First-principles data

| crystal | space group | functional | theoretical band gap [eV] | experiment |
|---|---|---|---|---|
| monoclinic Cu3 O4 Ti1 | Cm | DFT-PBEsol | 0.00 | Cu3 O4 Ti1 (phase not stated): optical gap = 2.15 eV ((Ahν)^1/2 plot, UV-Vis DRS Tauc plot) |
| cubic Ru16 Si15 Ta1 | Fm3̄m | DFT-r2SCAN | 0.00 | - |